First-principles data

Al$_{2}$AsIn$_{4}$Sb$_{5}$ (#156) by DFT-PBEsol => unit-cell volume 379.8 Å³, number of atoms in the cell 12
Au$_{3}$KS$_{2}$ (#164) by SevenNet-0 (machine-learned potential) => cell volume V 177.7 Å³, number of atoms in the cell 6
FeN$_{2}$W (#187) by SevenNet-l3i5 (machine-learned potential) => conventional cell volume 79.82 Å³, number of formula units Z 2, volume per atom 9.977 Å³
AuRuZnZr (#119) by DFT-r2SCAN => unit cell volume (Z = 2) 130.4 Å³